Computed values

## SrSn3O7 (P-1)
r²SCAN results
ρ_calc: 6.35 g cm⁻³
formation energy with respect to competing phases: 132 meV per atom
cohesive energy of the solid: 4.88 eV per atom

## Co₄ThLa (F4̄3m), NM calculation
r²SCAN results
ρ_calc: 10.88 g cm⁻³
cohesive energy of the solid: 4.68 eV per atom
total DOS at the Fermi energy: 0.978 per eV per atom

## InRu₂Zr (Fm3̄m)
r²SCAN results
ρ_calc: 10.10 g cm⁻³
nearest-neighbor distance averaged over all atoms: 2.793 Å
unit-cell parameter a: 6.450 Å
mean Zr-site bond distance (CN = 8): 2.793 Å

## CuSr₂O₂Br (R3̄m)
r²SCAN+rVV10 results
ρ_calc: 4.43 g cm⁻³
formation energy with respect to competing phases: 22 meV per atom
cohesive energy of the solid: 4.83 eV per atom

## Pt₂Fe (I4/mmm)
r²SCAN results
ρ_calc: 17.18 g cm⁻³
formation energy with respect to competing phases: 5 meV per atom
cohesive energy of the solid: 5.65 eV per atom
total DOS at the Fermi energy: 0.57 per eV per atom

## amorphous Hf83Sc11Ta6 oxide
r²SCAN+rVV10 results
remark: a learned potential made the glass
volumetric mass density: 8.935 g cm⁻³
E: 146.534 GPa
avg. CN of cations: 6.399
bond length (mean): 2.104 Å
formation energy E_f: -3.697 eV per atom

## Li₂La₈Si₆O₂₆ (P3)
r²SCAN results
ρ_calc: 4.95 g cm⁻³
formation energy with respect to competing phases: 35 meV per atom
cohesive energy of the solid: 6.58 eV per atom

## Ta₁₅Zn₈CuN₃₂ (C2)
r²SCAN results
ρ_calc: 9.39 g cm⁻³
formation energy with respect to competing phases: 110 meV per atom
cohesive energy of the solid: 6.00 eV per atom

## CuPS₃ (P4₂/mnm), NM calculation
r²SCAN results
ρ_calc: 3.01 g cm⁻³
cohesive energy of the solid: 3.52 eV per atom

## LaN₂ (C2/c)
r²SCAN results
ρ_calc: 6.31 g cm⁻³
formation energy with respect to competing phases: -21 meV per atom
cohesive energy of the solid: 5.55 eV per atom
total DOS at the Fermi energy: 0.50 per eV per atom

## VLiCs₂O₄ (Cmc2₁)
r²SCAN+rVV10 results
ρ_calc: 4.38 g cm⁻³
formation energy with respect to competing phases: -27 meV per atom
cohesive energy of the solid: 4.93 eV per atom

## AsSe2 (C2/m)
r²SCAN+rVV10 results
ρ_calc: 4.79 g cm⁻³
formation energy with respect to competing phases: 67 meV per atom
cohesive energy of the solid: 2.86 eV per atom

## LaAgPt2In2 (Cccm)
r²SCAN results
ρ_calc: 11.21 g cm⁻³
nearest-neighbor distance averaged over all atoms: 2.850 Å
unit-cell parameter a: 5.869 Å
lattice constant b: 9.998 Å
c-axis lattice parameter: 8.749 Å
mean In-site bond distance (CN = 6): 2.758 Å

## Cs2P3 (Fmmm)
r²SCAN results
ρ_calc: 3.28 g cm⁻³
formation energy with respect to competing phases: -65 meV per atom
cohesive energy of the solid: 2.92 eV per atom

## amorphous Si73Mg27 oxynitride with 72% N
r²SCAN+rVV10 results
remark: a learned potential made the glass
volumetric mass density: 2.927 g cm⁻³
E: 180.321 GPa
avg. CN of cations: 4.148
bond length (mean): 1.839 Å
formation energy E_f: -1.614 eV per atom

## amorphous Si82Mg18 oxide
r²SCAN+rVV10 results
remark: a learned potential made the glass
density d: 2.37 g cm⁻³

## Co2BPSe6 (P-1)
r²SCAN+rVV10 results
ρ_calc: 5.60 g cm⁻³
formation energy with respect to competing phases: 58 meV per atom
cohesive energy of the solid: 3.86 eV per atom

## Rh₃TaGe₃ (P6₃/mmc)
r²SCAN results
ρ_calc: 10.28 g cm⁻³
formation energy with respect to competing phases: 394 meV per atom
cohesive energy of the solid: 5.32 eV per atom
total DOS at the Fermi energy: 0.48 per eV per atom

## amorphous Fe66B17C9Co8
r²SCAN results
remark: a learned potential made the glass
density d: 7.33 g cm⁻³

## 58.7Ga₂O₃–41.3ZnO glass (mol%)
r²SCAN+rVV10 results
remark: a learned potential made the glass
volumetric mass density: 5.282 g cm⁻³
E: 105.727 GPa
avg. CN of cations: 4.449
bond length (mean): 1.911 Å
formation energy E_f: -1.905 eV per atom

## Y2AlTeSeBr3Cl2 (C2)
r²SCAN results
ρ_calc: 3.50 g cm⁻³
formation energy with respect to competing phases: 26 meV per atom
cohesive energy of the solid: 4.22 eV per atom

## VGa₄O₈ (C2/m)
r²SCAN+U results
ρ_calc: 5.31 g cm⁻³
formation energy with respect to competing phases: 0 meV per atom

## Pd₃MgCa₂As₄ (P4̄m2)
r²SCAN results
ρ_calc: 6.13 g cm⁻³

## CsScOCN₂ (P4/nmm)
r²SCAN+rVV10 results
ρ_calc: 3.31 g cm⁻³
cohesive energy of the solid: 5.69 eV per atom

## MoSnO₄ (I4₁md)
r²SCAN results
ρ_calc: 6.55 g cm⁻³
formation energy with respect to competing phases: 72 meV per atom
cohesive energy of the solid: 5.29 eV per atom
total DOS at the Fermi energy: 0.12 per eV per atom

## GaY₆Te₃Se₂ (C2/m)
r²SCAN+rVV10 results
ρ_calc: 5.91 g cm⁻³
formation energy with respect to competing phases: -2 meV per atom
cohesive energy of the solid: 5.16 eV per atom
total DOS at the Fermi energy: 0.39 per eV per atom

## Al2SSe2 (Cc)
r²SCAN results
ρ_calc: 3.325 g cm⁻³
unit-cell parameter a: 11.65 Å
lattice constant b: 6.643 Å
c-axis lattice parameter: 7.361 Å
β angle of the conventional unit cell: 121.2 °
mean Al-site bond distance (CN = 4): 2.371 Å

## PuCs₂Br₆ (P3̄m1)
PBEsol results
ρ_calc: 5.052 g cm⁻³
nearest-neighbor distance averaged over all atoms: 2.966 Å
unit-cell parameter a: 7.688 Å
c-axis lattice parameter: 6.353 Å
mean nearest-neighbour (NN) separation for bromine: 2.726 Å

## Sc₈CaSiS₁₀ (P1)
r²SCAN results
ρ_calc: 3.06 g cm⁻³
formation energy with respect to competing phases: 41 meV per atom
cohesive energy of the solid: 5.50 eV per atom
total DOS at the Fermi energy: 0.24 per eV per atom

## MnNiAl2 (I4/mmm)
r²SCAN results
ρ_calc: 5.46 g cm⁻³
formation energy with respect to competing phases: 82 meV per atom
cohesive energy of the solid: 4.18 eV per atom
total DOS at the Fermi energy: 0.56 per eV per atom

## Pb₂Cs₂Te₃ (C2/c)
r²SCAN+rVV10 results
ρ_calc: 5.89 g cm⁻³
formation energy with respect to competing phases: 4 meV per atom
cohesive energy of the solid: 3.00 eV per atom

## PbAs₂Te₄ (C2/c)
r²SCAN+rVV10 results
ρ_calc: 6.38 g cm⁻³
formation energy with respect to competing phases: 35 meV per atom
cohesive energy of the solid: 2.86 eV per atom